{"compound": "CoMgO2", "space_group": "No. 123", "method": "r2SCAN+U", "unit cell volume (4 atoms) [Å³]": 37.92, "volume per atom [Å³]": 9.480}